Ta5Nb4Fe (space group P4/mmm)
functional: r²SCAN
average Bader volume of Ta: 18.1 Å^3
average Bader volume of Nb: 16.9 Å^3
average Bader volume of Fe: 15.2 Å^3

MgB2GeO6 (space group R-3), [1-100], [0001] shear strain component = +3%
functional: LDA
harmonic mean of the directional hole effective masses: 1.512 m₀
ΔE vs. the undeformed cell: 1.931 meV atom⁻¹
τ_shear: 2.416 GPa

Al2S3 (space group R-3c), p-type carriers
functional: r2SCAN + SOC
thermopower at 900 K for a doping level of 1e+18 cm⁻³: 767 uV/K
thermopower at 900 K for a doping level of 1e+19 cm⁻³: 568 uV/K
thermopower at 900 K for a doping level of 1e+20 cm⁻³: 372 uV/K
thermopower at 900 K for a doping level of 1e+21 cm⁻³: 187 uV/K

Cu(HSeO3)2 (space group P2_1/c)
functional: HSE06
calculated energy band gap: 4.29 eV

Zr2Cu3Zn (space group P6_3/mmc)
functional: r²SCAN
C11: 201 GPa
C12: 83.1 GPa
C13: 74.4 GPa
C33: 192 GPa
C44: 52.7 GPa

NaPbMnBr5 (space group C2/c)
functional: HSE06
calculated energy band gap: 4.10 eV

Zn3Al2Cr12Se24 (space group I-4m2)
functional: r²SCAN
hole effective mass m_h* in the (001) plane: 5.0 m₀
hole mass parallel to the c-axis: 18 m₀

SrYO2 (space group Pca21)
functional: r²SCAN
volume per atom: 21.1 Å³/atom

AgAu (space group Pmmn)
functional: r²SCAN
imaginary part of the interband dielectric function at 0.5 eV: 11
imaginary part of the interband dielectric function at 0.75 eV: 33
imaginary part of the interband dielectric function at 1 eV: 16
imaginary part of the interband dielectric function at 1.25 eV: 6.8
imaginary part of the interband dielectric function at 1.5 eV: 4.5
imaginary part of the interband dielectric function at 2 eV: 2.8

Ca3Ir4Si4 (space group I-43m)
functional: r²SCAN
wavelength at the reflectance minimum: 420 nm
dip reflectivity R_dip: 31 %

ordered Ba0.5Sr0.5Ga (space group P4/mmm)
functional: r²SCAN
Fermi-level DOS projected onto Ba 5d orbitals (per eV per Ba atom): 0.41
Fermi-level DOS projected onto Sr 4d orbitals (per eV per Sr atom): 0.36
Fermi-level DOS projected onto Ga 4s orbitals (per eV per Ga atom): 0.045
Fermi-level DOS projected onto Ga 4p orbitals (per eV per Ga atom): 0.59

Be3P2 (space group P42/nmc)
functional: HSE06
calculated minimum direct band gap: 1.41 eV
calculated E_gap with SO coupling: 1.39 eV

Ti2WMoS2Se6 (space group Pmm2)
functional: rVV10
volume per atom: 21.3 Å³/atom

LaYRuPd (space group F-43m)
functional: PBEsol
frequency of the lowest Γ-point optical mode (negative values denote imaginary frequencies): 68.35 cm-1
300 K electron mean free path: 8.598 nm

DyCoSi (space group Pnma)
functional: r²SCAN
real part ε_1 of the complex permittivity for 633 nm light: 7.7
imaginary part of the dielectric function at 633 nm: 15

C4H2P2OCl4 (space group P-42_1m)
functional: r2SCAN+rVV10
m_n* parallel to the (001) plane: 4.6 m₀